First-principles data

LiNbO₂ (lithium niobite) [R3m, rhombohedral], free carriers (electrons) by HSE06 with spin–orbit coupling -> Seebeck coefficient at 300 K and a carrier concentration of 1e+18 cm⁻³ -728 μV/K, Seebeck coefficient at 300 K and a carrier concentration of 1e+19 cm⁻³ -531 μV/K, Seebeck coefficient at 300 K and a carrier concentration of 1e+20 cm⁻³ -335 μV/K, Seebeck coefficient at 300 K and a carrier concentration of 1e+21 cm⁻³ -154 μV/K
CrLiO₄V [Imma, orthorhombic] by r2SCAN+U shifted to the HSE06 gap -> a-axis refractive index at 589 nm 2.20, n (E ∥ b, λ = 589 nm) 2.13, refractive index along the c axis at 589 nm 2.32